LDA gives NiCo₃Pt in No. 8 (remark: another spin order may be lower) a net magnetic moment per f.u. of 5.83 Bohr magnetons.
HSE06 gives HoCu2In in Fm-3m (remark: other calculations of this phase find no net moment) a net magnetic moment per f.u. of 3.45 Bohr magnetons.
MS-PBEl gives Np₂SO in No. 123 (remark: another spin order may be lower) a net magnetic moment per f.u. of 7.19 Bohr magnetons.
r2SCAN gives indium antimonate in No. 13 a net magnetic moment per f.u. of 0.00 Bohr magnetons.